Computed values

PtCuAg2O4 (space group #10) by r2SCAN => hull distance 0.0 meV atom⁻¹, E_coh 3.84 eV atom⁻¹, ρ 8.50 g cm⁻³, E_form (SOC) -0.514 eV atom⁻¹
K4Dy3PuS8 (space group R-3m) by r2SCAN+rVV10 (remark: 4f levels left out) => hull distance 1 meV atom⁻¹, ρ 4.62 g cm⁻³, net magnetic moment excluding 4f moments 5 μB per formula unit
Mo6ZrAl2Cs2O24 (space group #2) by r2SCAN => hull distance 0.0 meV atom⁻¹, E_coh 5.80 eV atom⁻¹, ρ 3.90 g cm⁻³
Cs4BaCa3F12 (space group Im-3m) by r2SCAN => hull distance 38 meV atom⁻¹, E_coh 4.76 eV atom⁻¹, ρ 4.19 g cm⁻³
Na2S (space group #62) by r2SCAN => hull distance 35 meV atom⁻¹, E_coh 2.94 eV atom⁻¹, ρ 2.04 g cm⁻³; vs experiment: Na2S (Fm-3m): cohesive energy 204.7 kcal/mol, or 2.959 eV per atom, density 1.856 g/cm³ (293 K)
Al2SrAs2 (space group #194) by r2SCAN => hull distance 48 meV atom⁻¹, E_coh 3.76 eV atom⁻¹, ρ 3.91 g cm⁻³
YS2Cl2 (space group #2) by r2SCAN+rVV10 => hull distance 70 meV atom⁻¹, E_coh 4.40 eV atom⁻¹, ρ 2.63 g cm⁻³
N2H7VO5P (space group #4) by r2SCAN+U+rVV10 => hull distance 0.0 meV atom⁻¹, ρ 2.40 g cm⁻³
SnIn2ZnP4 (space group #121) by r2SCAN => hull distance 8 meV atom⁻¹, E_coh 3.20 eV atom⁻¹, ρ 4.62 g cm⁻³, E_form (SOC) -0.318 eV atom⁻¹
Mg3CdO4 (space group Pmn21) by r2SCAN => hull distance 106 meV atom⁻¹, E_coh 4.63 eV atom⁻¹, ρ 4.04 g cm⁻³
C14H21N3OS (space group P-1) by r2SCAN+rVV10 => hull distance 132 meV atom⁻¹, E_coh 4.59 eV atom⁻¹, ρ 1.29 g cm⁻³
TlLaTiS4 (space group P21/m) by r2SCAN+rVV10 => hull distance 41 meV atom⁻¹, E_coh 5.02 eV atom⁻¹, ρ 4.64 g cm⁻³, E_form (SOC) -1.595 eV atom⁻¹
Cs4OBr2 (space group #139) by r2SCAN+rVV10 => hull distance 54 meV atom⁻¹, E_coh 2.93 eV atom⁻¹, ρ 4.04 g cm⁻³
GdOF (space group P4/nmm) by r2SCAN => hull distance 9 meV atom⁻¹, E_coh 6.68 eV atom⁻¹, ρ 7.58 g cm⁻³; vs experiment: GdOF (phase not stated): density 7.67 g/cm³
NpSc3Tl3Se8 (space group #166) by r2SCAN+rVV10 => hull distance 18 meV atom⁻¹, E_coh 4.56 eV atom⁻¹, ρ 6.46 g cm⁻³
NaCdVO4 (space group Cmcm) by r2SCAN => hull distance 0.0 meV atom⁻¹, E_coh 4.80 eV atom⁻¹, ρ 4.44 g cm⁻³